Computed values

Crystal; Space group; System; Functional; Remark; Result
Sc4Mn2Fe2Si3Ge; Pm; +3% biaxial strain in the (010) plane; PBEsol+DMFT; -; calculated energy band gap 0.00 eV
ScInS2; P63/mmc; -; DFT (LDA); without LO-TO splitting; ω_max(Γ) 372 cm^-1
Ca12Zn5In; Immm; -; DFT (r2SCAN); -; "saturation magnetisation μ_0M_s 0.002 T; P(EF) 4 %"
Y2MgGeO6; R3; -; DFT (r2SCAN); -; net spin moment 0.00 μB per atom